{"compound": "HgSnSeTe", "space_group": "R3m", "method": "DFT-LDA", "volume of the conventional unit cell (hexagonal axes, 12 atoms) [Å³]": 310.8}
{"compound": "IrCa2K2O6", "space_group": "C2/m", "method": "DFT (r2SCAN)", "volume of the conventional unit cell [Å³]": 349.8, "number of formula units Z": 2}
{"compound": "MgO", "space_group": "Fm-3m", "method": "DFT (r2SCAN)", "volume of the conventional unit cell [Å³]": 74.32, "number of atoms in the cell": 8}
{"compound": "PbBiAsO5", "space_group": "P-1", "method": "hybrid DFT (HSE06)", "volume of the conventional unit cell [Å³]": 269.2, "number of atoms in the cell": 16}
{"compound": "Cu5Ni2", "space_group": "C2/m", "method": "MACE-MPA-0 (machine-learned potential)", "volume of the conventional unit cell (14 atoms) [Å³]": 163.2, "volume per atom [Å³]": 11.65}
{"compound": "Mo5Ge3", "space_group": "P63/mcm", "method": "optB86b-vdW", "volume of the conventional unit cell (16 atoms) [Å³]": 243.5}
{"compound": "ReSTe", "space_group": "R3m", "method": "r2SCAN+rVV10", "volume of the conventional unit cell (hexagonal axes) [Å³]": 189.9, "number of formula units Z": 3}
{"compound": "Zn4Sc3La", "space_group": "P4/mmm", "method": "DFT (r2SCAN)", "volume of the conventional unit cell (Z = 1) [Å³]": 164.3}
{"compound": "Al4CdSr", "space_group": "Cmmm", "method": "DFT (PBEsol)", "volume of the conventional unit cell [Å³]": 262.1, "number of atoms in the cell": 12, "volume per atom [Å³]": 21.84}
{"compound": "antiperovskite PbCa3O", "space_group": "Pm-3m", "method": "DFT (PBE)", "volume of the conventional unit cell [Å³]": 118.3, "number of atoms in the cell": 5}
{"compound": "Au6In2Bi", "space_group": "C2/m", "method": "hybrid DFT (HSE06)", "volume of the conventional unit cell (18 atoms) [Å³]": 364.2}
{"compound": "Sc3SeTe2", "space_group": "Immm", "method": "hybrid DFT (HSE06)", "volume of the conventional unit cell (Z = 2) [Å³]": 282.7, "volume per atom [Å³]": 23.56}
{"compound": "Ni3MgTb3Li", "space_group": "Cm", "method": "DFT (r2SCAN)", "volume of the conventional unit cell (Z = 2) [Å³]": 329.3}
{"compound": "Al7ScN8", "space_group": "Pm", "method": "DFT (r2SCAN)", "volume of the conventional unit cell (16 atoms) [Å³]": 174.2}
{"compound": "Al6Mg9Na8SiP16", "space_group": "P1", "method": "DFT (r2SCAN)", "volume of the conventional unit cell [Å³]": 831.6, "number of formula units Z": 1}
{"compound": "TlCs2F5", "space_group": "C2/m", "method": "DFT (r2SCAN)", "volume of the conventional unit cell (Z = 4) [Å³]": 687.4}
{"compound": "MnSe", "space_group": "Cmcm", "method": "DFT (r2SCAN)", "remark": "not the ground state", "volume of the conventional unit cell [Å³]": 165.4, "number of formula units Z": 4}
{"compound": "SnCu2Ag", "space_group": "Pm", "method": "DFT (r2SCAN)", "volume of the conventional unit cell [Å³]": 126.2, "number of atoms in the cell": 8, "volume per atom [Å³]": 15.78}
{"compound": "V2Rb2Br3Cl3", "space_group": "Pm", "method": "DFT (PBEsol)", "remark": "not the ground state; doubtful: two programs disagree under PBEsol", "volume of the conventional unit cell [Å³]": 275.1, "number of atoms in the cell": 10, "volume per atom [Å³]": 27.51}
{"compound": "GaAlLa2O6", "space_group": "P21/c", "method": "HISS", "volume of the conventional unit cell [Å³]": 223.2, "number of formula units Z": 2, "volume per atom [Å³]": 11.16}
{"compound": "KS", "space_group": "P-6m2", "method": "DFT (PBEsol)", "volume of the conventional unit cell [Å³]": 117.8, "number of atoms in the cell": 4}
{"compound": "Nb2CuO6", "space_group": "P-1", "method": "optPBE-vdW", "remark": "not the ground state", "volume of the conventional unit cell [Å³]": 115.2, "number of formula units Z": 1}
{"compound": "Ir4SiGe", "space_group": "P-6m2", "method": "DFT (PBEsol)", "volume of the conventional unit cell [Å³]": 83.13, "number of formula units Z": 1}
{"compound": "ullmannite-type IrSbSe", "method": "r2SCAN+D4", "volume of the conventional unit cell [Å³]": 239.2, "number of formula units Z": 4}